DFT results

When orthorhombic NbNiIrPt (space group No. 47) is calculated with HSE06 hybrid DFT, the lowest optical phonon at the zone centre (negative if imaginary) is 76.54 cm⁻¹. We ran rev-vdW-DF2 on rhombohedral AlSiSe (space group No. 166) and found that its lowest optical phonon at the zone centre (negative if imaginary) is 53.63 cm⁻¹. We ran DFT (PBEsol) on trigonal CaAu2AgZn2 (space group No. 164) and found that its lowest optical phonon at the zone centre (negative if imaginary) is 59.99 cm⁻¹. When monoclinic Ga3P2Sb (space group No. 8) is calculated with DFT (PBEsol), the lowest optical phonon at the zone centre (negative if imaginary) is 44.86 cm⁻¹. We ran PET-OMat-S (machine-learned potential) on orthorhombic ordered W0.5Mo0.5N (space group No. 38) and found that its lowest optical phonon at the zone centre (negative if imaginary) is 120.4 cm⁻¹. We ran MACE-MPA-0 (machine-learned potential) on tetragonal VCu3 (space group No. 139) (on the lattice of VNi3) and found that its lowest optical phonon at the zone centre (negative if imaginary) is 181.8 cm⁻¹. When tetragonal Ni5Au (space group No. 123) is calculated with DFT (PBEsol), the lowest optical phonon at the zone centre (negative if imaginary) is 78.78 cm⁻¹. When Pb2ZnI6 (space group P-31m) (on the lattice of Pb2CdI6) is calculated with HSE06+D3, the lowest optical phonon at the zone centre (negative if imaginary) is 13.05 cm⁻¹. We ran GFN1-xTB (tight binding) on orthorhombic BAl3P2As2 (space group No. 25) and found that its lowest optical phonon at the zone centre (negative if imaginary) is 23.41 cm⁻¹. When tetragonal ordered Cs0.5K0.5NaTe (space group No. 99) (+2.4% biaxial strain in the (110) plane) is calculated with DFT (PBEsol), the lowest optical phonon at the zone centre (negative if imaginary) is 44.82 cm⁻¹. When rhombohedral Fe3Se3S (space group No. 166) is calculated with DFT (PBEsol) (remark: doubtful), the lowest optical phonon at the zone centre (negative if imaginary) is -82.66 cm⁻¹. We ran SevenNet-0 (machine-learned potential) on wolframite-type scandium tantalate and found that its lowest optical phonon at the zone centre (negative if imaginary) is 97.74 cm⁻¹. We ran r2SCAN meta-GGA on tetragonal ordered ZrSi0.5Ge0.5O4 (space group No. 119) (+1% biaxial strain in the (110) plane) and found that its lowest optical phonon at the zone centre (negative if imaginary) is 128.6 cm⁻¹, its mean electronic relative permittivity is 4.031 and its long-wavelength refractive index (mean over directions) is 2.008. When rhombohedral LaLiSTe (space group No. 166) (+1.5% biaxial strain in the (10-10) plane, other dimensions held) is calculated with HSE06 hybrid DFT, the lowest optical phonon at the zone centre (negative if imaginary) is 52.75 cm⁻¹. We ran MACE-MPA-0+D3(BJ) (machine-learned potential) on triclinic ordered AlTeBr0.25Cl0.25I0.5 (space group No. 1) and found that its lowest optical phonon at the zone centre (negative if imaginary) is 27.40 cm⁻¹. We ran PET-OMat-S (machine-learned potential) on orthorhombic SrAg2InGe (space group No. 44) and found that its lowest optical phonon at the zone centre (negative if imaginary) is 66.23 cm⁻¹.